Computed values

| compound | space group | method | remark | result |
|---|---|---|---|---|
| MgScO4B | C2/m | DFT (PBE) | - | unit cell volume (28 atoms) 294.0 Å³ |
| Pt2Ni3B2 | C2/m | MACE-MPA-0 (machine-learned potential) | - | volume of the unit cell 150.0 Å³; number of formula units Z 2 |
| lanthanum orthoantimonate | I41/a | hybrid DFT (HSE06) | - | conventional cell volume 343.2 Å³; number of atoms in the cell 24 |
| SnPb2SrO | P4/mmm | vdW-DF-cx | - | volume of the conventional unit cell 125.2 Å³; number of atoms in the cell 5 |
| GeC3 | P-4m2 | DFT (PBE) | - | cell volume V 34.83 Å³; number of formula units Z 1; volume per atom 8.708 Å³ |
| NS2 | Im-3 | r2SCAN+D3(BJ) | - | unit-cell volume (Z = 12) 738.6 Å³ |
| Cs4O(CO3) | Cmc21 | DFT (r2SCAN) | - | unit cell volume (Z = 4) 938.2 Å³ |
| Mg2Bi2AsP | C2 | DFT (r2SCAN) | - | volume of the unit cell 327.8 Å³; number of formula units Z 2 |
| Ni2PrSb2 | I4/mmm | PET-OMat-S (machine-learned potential) | not the ground state | unit-cell volume 205.2 Å³; number of atoms in the cell 10 |
| SnCuRh2 | P4/mmm | PET-OMat-S (machine-learned potential) | - | volume of the unit cell (Z = 1) 60.27 Å³ |
| YRbS2 | R3m | DFT (r2SCAN) | - | unit cell volume (hexagonal axes, 12 atoms) 330.5 Å³; volume per atom 27.54 Å³ |
| Sn2Se2S | Pm | r2SCAN+rVV10 | - | cell volume (10 atoms) 250.7 Å³ |
| Ni12H | P-3m1 | DFT (r2SCAN) | - | volume of the conventional unit cell (Z = 1) 128.3 Å³ |
| TlBaSnSbTe5 | Cmc21 | r2SCAN+rVV10 | - | unit cell volume (Z = 4) 1281 Å³ |
| Bi2ZnK2Rb2 | R-3m | optB88-vdW | - | unit cell volume (hexagonal axes) 957.7 Å³; number of atoms in the cell 21 |
| Nb3Si5C8 | P3m1 | DFT (r2SCAN) | - | conventional cell volume 189.4 Å³; number of formula units Z 1 |
| Sn2NaAs2 | R-3m | r2SCAN+rVV10 | - | unit-cell volume (hexagonal axes) 381.8 Å³; number of atoms in the cell 15 |
| Ta2WSi2C5 | R3m | PET-OMAD-S (machine-learned potential) | - | volume of the unit cell (hexagonal axes, Z = 3) 368.5 Å³ |
| Sc2GeSe5 | P-1 | r2SCAN+rVV10 | - | conventional cell volume 784.3 Å³; number of formula units Z 4; volume per atom 24.51 Å³ |
| YZrO2N | C2/c | DFT (r2SCAN) | - | unit cell volume 1114 Å³; number of formula units Z 16; volume per atom 13.92 Å³ |
| alpha-krypton difluoride | - | rVV10 | - | volume of the conventional unit cell (6 atoms) 109.6 Å³; volume per atom 18.26 Å³ |
| La4SbP2Se | P2/m | DFT (PBEsol) | - | unit cell volume 228.1 Å³; number of atoms in the cell 8; volume per atom 28.52 Å³ |
| CoPdOS | R3m | DFT (PBEsol) | - | conventional cell volume (hexagonal axes) 150.5 Å³; number of atoms in the cell 12 |
| LaNpTe6 | Amm2 | r2SCAN+rVV10 | - | unit cell volume (16 atoms) 504.5 Å³ |